Ta<sub>5</sub>N<sub>6</sub> (space group P6<sub>3</sub>/mcm) / DFT (r2SCAN) / unit cell volume 242.7 Å³ / number of atoms in the cell 22